When C8H16Cl2N2OPtS (P-1) is calculated with r2SCAN+rVV10, the conduction-band effective mass is 13.00 m_e.
When Cmcm DyCl3(010) on P-3m1 Ge2Sb2Te5(0001) is calculated with r2SCAN+rVV10 with HSE06 band edges (remark: 4f levels left out), the barrier height for holes going from DyCl3 to Ge2Sb2Te5 is -3.71 eV and the barrier height for electrons going from Ge2Sb2Te5 to DyCl3 is 0.743 eV.
When ordered In1.5Al0.5O3 (R-3, No. 148) is calculated with the study of doping limits (r2SCAN, against HSE06's band edges), the E_F − E_V at the p-type doping limit is 0.95 eV and the E_C − E_F at the n-type doping limit is -1.39 eV.
When a Cu2SnTe3(010) contact on PtAs2(110) is calculated with r2SCAN+rVV10 with HSE06 band edges (remark: this method failed a lab check: a barrier's change between two metals on one substrate), the E_c − E_F at the interface is 0.40 eV.
We ran r²SCAN on the Mössbauer hyperfine parameters of 119Sn in SnCoTcTi (F-43m, No. 216) and found that its δ_IS (Sn, rel. to CaSnO3 or SnO2) is 1.22 mm/s, its electric quadrupole splitting at the tin nucleus is 0.00 mm/s, its principal EFG component V_zz at the Sn site is 0.028 ×10²¹ V/m² and its asymmetry parameter η of the Sn EFG tensor is 0.00.
When Sc3Se2S2 (C2/m, No. 12) is calculated with r²SCAN, the 400–700 nm absorption cross section per volume of a sphere in water in the small-particle limit is 4.1 μm²/μm³ and the 700–1350 nm absorption cross section per volume of a sphere in water in the small-particle limit is 16 μm²/μm³.
When Na4Al3TaP6O24 (P1, No. 1) is calculated with r²SCAN, the ΔE_hull is 2 meV atom⁻¹, the cohesive energy is 5.65 eV atom⁻¹, the theoretical density is 3.43 g/cm3 and the formation energy with SOC is -2.717 eV atom⁻¹.
When MnLa2N3 (Immm, No. 71) is calculated with r2SCAN shifted to the HSE06 gap, the calculated absorption onset relative to the band gap is 0.22 eV, the coefficient of direct absorption for 589 nm light is 14 per μm and the limiting efficiency of a 0.5-micrometre-thick solar cell based on the direct absorption spectrum is 21.3 %.
We ran r²SCAN on RhAlCdS4 (P4122, No. 91) and found that its electron DOS mass m_de is 1.8 m_e, its conduction band effective density of states N_c at 300 K is 6.1e+19 cm⁻³, its E_CB2 − E_CB1 is 0.00 eV, its effective hole mass is 2.1 m_e, its hole density-of-states effective mass is 3.4 m_e and its valence band effective density of states N_v at 300 K is 1.6e+20 cm⁻³.
We ran r²SCAN on protoenstatite (magnesium metasilicate) and found that its ΔE_hull is 6 meV atom⁻¹, its cohesive energy is 6.04 eV atom⁻¹ and its theoretical density is 3.10 g/cm3. In the lab, it shows a density of 3.1 g/cm³ (protoenstatite, 293 K).
We ran r²SCAN on Cr2Y2C3 (C2/m, No. 12) and found that its principal EFG component V_zz at the Y site is -8.17 ×10²¹ V/m², its asymmetry parameter η of the Y EFG tensor is 0.61, its principal EFG component V_zz at the Cr site is 1.19 ×10²¹ V/m², its asymmetry parameter η of the Cr EFG tensor is 0.25, its magnitude of e²qQ/h at the Cr site is 4.31 MHz and its highest NQR transition frequency for Cr is 2.18 MHz.
We ran r2SCAN+rVV10 on Ba3As4O (P21/c) and found that its 5p orbital population per Ba atom (occupied states) is 5.9, its occupied Ba 5p band centre relative to the VBM is -12.88 eV, its 4s orbital population per As atom (occupied states) is 1.7, its occupied As 4s band centre relative to the VBM is -10.36 eV, its 4p orbital population per As atom (occupied states) is 3.8 and its occupied As 4p band centre relative to the VBM is -2.35 eV.
We ran r²SCAN on RbAsN2 (Cmce, No. 64) and found that its net magnetic moment μ is 0.00 μB/atom.
When the (001) surface of TlBa4InTa2O12 (P4/m) is calculated with r²SCAN, the surface energy σ is 1.06 J/m2.
When ScCe2Cs2S6 (C2/m, No. 12) is calculated with r2SCAN+rVV10, the magnitude of e²qQ/h at the Sc site is 2.97 MHz and the highest NQR transition frequency for Sc is 0.569 MHz.
When SnMn2S4 (Cmmm, No. 65) is calculated with r²SCAN, the C44 is 42.4 GPa, the C55 is 30.7 GPa and the C66 is 39.0 GPa.